Cu2O(SeO4) (C2/c) / HSE06 / mean altermagnetic splitting in HSE06: 0.078 eV
NiO (P63/mmc) / a test of r²SCAN+U's magnetic order (no splitting calculated) (remark: not an altermagnet) / mean altermagnetic splitting in HSE06: 0.000 eV
Lu2Cu(SO4)2(TeO3)2 (P-1, No. 2) / a test of r²SCAN+rVV10's magnetic order (no splitting calculated) (remark: not an altermagnet) / mean altermagnetic splitting in HSE06: 0.000 eV